Simulation summary

ZnSc2SnO6 (space group R3)
functional: rigid-ion Morse (force field)
cell volume (hexagonal axes): 344.9 Å³
number of formula units Z: 3